Computed values

Q: What does DFT (r2SCAN) give for Hf5Ge3 (P63/mcm)?
A: The TCR at 300 K is 0.35 % per K, the ρ(77 K) is 6.6 micro-ohm cm, the 8 nm wire resistivity at 300 K along the best of three axes is 31 micro-ohm cm, the current-weighted electron mean free path at 300 K is 6.6 nm, the Drude scattering time τ at 300 K is 14 fs and the electronic thermal conductivity from the Wiedemann–Franz law at 300 K is 20 W/m·K.

Task: estimate the DFT (r2SCAN) result for Pd2In (Pnma).
Answer: TCR at 300 K 0.35 % per K, ρ(77 K) 2.1 micro-ohm cm, 8 nm wire resistivity at 300 K along the best of three axes 15 micro-ohm cm, current-weighted electron mean free path at 300 K 13 nm, Drude scattering time τ at 300 K 16 fs and electronic thermal conductivity from the Wiedemann–Franz law at 300 K 68 W/m·K

Task: estimate the DFT (r2SCAN) result for lanthanum nickel borocarbide (LaNi2B2C) (I4/mmm).
Answer: TCR at 300 K 0.41 % per K, ρ(77 K) 2.1 micro-ohm cm, 8 nm wire resistivity at 300 K along the best of three axes 26 micro-ohm cm, current-weighted electron mean free path at 300 K 8.2 nm, Drude scattering time τ at 300 K 14 fs and electronic thermal conductivity from the Wiedemann–Franz law at 300 K 43 W/m·K

Task: estimate the PBEsol with spin–orbit coupling result for LuV6Sn6 (P6/mmm).
Answer: TCR at 300 K 0.35 % per K, ρ(77 K) 17 micro-ohm cm, 8 nm wire resistivity at 300 K along the best of three axes 110 micro-ohm cm, current-weighted electron mean free path at 300 K 6.9 nm, Drude scattering time τ at 300 K 18 fs and electronic thermal conductivity from the Wiedemann–Franz law at 300 K 8.7 W/m·K

Q: What does DFT (r2SCAN) give for Nb6AlTe (Pm-3)?
A: The TCR at 300 K is 0.37 % per K, the ρ(77 K) is 26 micro-ohm cm, the 8 nm wire resistivity at 300 K along the best of three axes is 200 micro-ohm cm, the current-weighted electron mean free path at 300 K is 1.0 nm, the Drude scattering time τ at 300 K is 3.1 fs and the electronic thermal conductivity from the Wiedemann–Franz law at 300 K is 4.0 W/m·K.

Task: estimate the PBEsol with spin–orbit coupling result for MgNi2Sn (Fm-3m).
Answer: TCR at 300 K 0.35 % per K, ρ(77 K) 1.6 micro-ohm cm, 8 nm wire resistivity at 300 K along the best of three axes 21 micro-ohm cm, current-weighted electron mean free path at 300 K 13 nm, Drude scattering time τ at 300 K 14 fs and electronic thermal conductivity from the Wiedemann–Franz law at 300 K 87 W/m·K

Task: estimate the DFT (r2SCAN) result for TiW (Amm2).
Answer: TCR at 300 K 0.37 % per K, ρ(77 K) 3.9 micro-ohm cm, 8 nm wire resistivity at 300 K along the best of three axes 30 micro-ohm cm, current-weighted electron mean free path at 300 K 4.3 nm, Drude scattering time τ at 300 K 8.6 fs and electronic thermal conductivity from the Wiedemann–Franz law at 300 K 26 W/m·K

Q: What does DFT (r2SCAN) give for Hf4BiAsP2 (P-6m2)?
A: The TCR at 300 K is 0.36 % per K, the ρ(77 K) is 6.1 micro-ohm cm, the 8 nm wire resistivity at 300 K along the best of three axes is 64 micro-ohm cm, the current-weighted electron mean free path at 300 K is 13 nm, the Drude scattering time τ at 300 K is 22 fs and the electronic thermal conductivity from the Wiedemann–Franz law at 300 K is 21 W/m·K.

Task: estimate the DFT (r2SCAN) result for TbRu3B2 (P6/mmm).
Answer: TCR at 300 K 0.37 % per K, ρ(77 K) 6.3 micro-ohm cm, 8 nm wire resistivity at 300 K along the best of three axes 31 micro-ohm cm, current-weighted electron mean free path at 300 K 3.3 nm, Drude scattering time τ at 300 K 6.3 fs and electronic thermal conductivity from the Wiedemann–Franz law at 300 K 20 W/m·K

Q: What does DFT (r2SCAN) give for G-phase Nb6Ni16Ge7?
A: The TCR at 300 K is 0.37 % per K, the ρ(77 K) is 14 micro-ohm cm, the 8 nm wire resistivity at 300 K along the best of three axes is 130 micro-ohm cm, the current-weighted electron mean free path at 300 K is 3.2 nm, the Drude scattering time τ at 300 K is 14 fs and the electronic thermal conductivity from the Wiedemann–Franz law at 300 K is 7.6 W/m·K.

Task: estimate the PBEsol with spin–orbit coupling result for PdPtAuIn (Pmmm).
Answer: TCR at 300 K 0.35 % per K, ρ(77 K) 2.3 micro-ohm cm, 8 nm wire resistivity at 300 K along the best of three axes 36 micro-ohm cm, current-weighted electron mean free path at 300 K 24 nm, Drude scattering time τ at 300 K 34 fs and electronic thermal conductivity from the Wiedemann–Franz law at 300 K 63 W/m·K

Task: estimate the DFT (r2SCAN) result for Ca2NiGa (R3m).
Answer: TCR at 300 K 0.35 % per K, ρ(77 K) 4.8 micro-ohm cm, 8 nm wire resistivity at 300 K along the best of three axes 38 micro-ohm cm, current-weighted electron mean free path at 300 K 6.2 nm, Drude scattering time τ at 300 K 9.7 fs and electronic thermal conductivity from the Wiedemann–Franz law at 300 K 30 W/m·K

Q: What does PBEsol with spin–orbit coupling give for TiTa5Ir2 (P-4m2)?
A: The TCR at 300 K is 0.36 % per K, the ρ(77 K) is 4.0 micro-ohm cm, the 8 nm wire resistivity at 300 K along the best of three axes is 35 micro-ohm cm, the current-weighted electron mean free path at 300 K is 6.3 nm, the Drude scattering time τ at 300 K is 13 fs and the electronic thermal conductivity from the Wiedemann–Franz law at 300 K is 28 W/m·K.

Task: estimate the DFT (r2SCAN) result for Sc3Zn3N (Fd-3m).
Answer: TCR at 300 K 0.40 % per K, ρ(77 K) 9.8 micro-ohm cm, 8 nm wire resistivity at 300 K along the best of three axes 140 micro-ohm cm, current-weighted electron mean free path at 300 K 4.6 nm, Drude scattering time τ at 300 K 19 fs and electronic thermal conductivity from the Wiedemann–Franz law at 300 K 7.5 W/m·K

Q: What does DFT (r2SCAN) give for B2 TiBe?
A: The TCR at 300 K is 0.41 % per K, the ρ(77 K) is 2.4 micro-ohm cm, the 8 nm wire resistivity at 300 K along the best of three axes is 58 micro-ohm cm, the current-weighted electron mean free path at 300 K is 14 nm, the Drude scattering time τ at 300 K is 36 fs and the electronic thermal conductivity from the Wiedemann–Franz law at 300 K is 33 W/m·K.

Q: What does DFT (r2SCAN) give for 1H-CaAlSi (P-6m2)?
A: The TCR at 300 K is 0.35 % per K, the ρ(77 K) is 9.2 micro-ohm cm, the 8 nm wire resistivity at 300 K along the best of three axes is 51 micro-ohm cm, the current-weighted electron mean free path at 300 K is 4.4 nm, the Drude scattering time τ at 300 K is 5.6 fs and the electronic thermal conductivity from the Wiedemann–Franz law at 300 K is 16 W/m·K.

Q: What does DFT (r2SCAN) give for platinum silicide (PtSi) (I4/mcm)?
A: The TCR at 300 K is 0.38 % per K, the ρ(77 K) is 3.4 micro-ohm cm, the 8 nm wire resistivity at 300 K along the best of three axes is 34 micro-ohm cm, the current-weighted electron mean free path at 300 K is 19 nm, the Drude scattering time τ at 300 K is 24 fs and the electronic thermal conductivity from the Wiedemann–Franz law at 300 K is 37 W/m·K.

Q: What does DFT (r2SCAN) give for molybdenum phosphide (MoP) (P-6m2)?
A: The TCR at 300 K is 0.41 % per K, the ρ(77 K) is 0.96 micro-ohm cm, the 8 nm wire resistivity at 300 K along the best of three axes is 17 micro-ohm cm, the current-weighted electron mean free path at 300 K is 11 nm, the Drude scattering time τ at 300 K is 14 fs and the electronic thermal conductivity from the Wiedemann–Franz law at 300 K is 66 W/m·K.

Q: What does PBEsol with spin–orbit coupling give for Th2Pd (I4/mcm)?
A: The TCR at 300 K is 0.34 % per K, the ρ(77 K) is 15 micro-ohm cm, the 8 nm wire resistivity at 300 K along the best of three axes is 76 micro-ohm cm, the current-weighted electron mean free path at 300 K is 2.5 nm, the Drude scattering time τ at 300 K is 6.5 fs and the electronic thermal conductivity from the Wiedemann–Franz law at 300 K is 11 W/m·K.